DFT results

Formula & Space group & Functional & Result \\
\hline
Ba2SnGe & C2, no. 5 & GGA-PBEsol & unit cell volume 279.2 Å³; number of formula units Z 2 \\
Nb2PtAu & I4/mmm, no. 139 & HSE & unit cell volume 132.4 Å³; number of atoms in the cell 8; volume per atom 16.54 Å³ \\
BaMg2P2 & I4/mmm, no. 139 & LAK & unit-cell volume (Z = 2) 243.1 Å³ \\
Ni6AlCu & C2/m, no. 12 & EAM (force field) & conventional cell volume (16 atoms) 184.5 Å³ \\
Ag4Cd2Si2SeSTe6 & P1, no. 1 & r²SCAN & unit-cell volume 472.0 Å³; number of formula units Z 1; volume per atom 29.50 Å³ \\
Rb2InAlS4 & C2, no. 5 & r²SCAN+rVV10 & volume of the conventional unit cell 470.7 Å³; number of formula units Z 2; volume per atom 29.42 Å³ \\
TaNb2Mo9 & Immm & PET-OMAD-S (machine-learned potential) & unit cell volume 379.0 Å³; number of formula units Z 2 \\
Cs2CuSbF6 & P4/mmm, no. 123 & PBE+D3(BJ) & unit cell volume 200.7 Å³; number of formula units Z 1 \\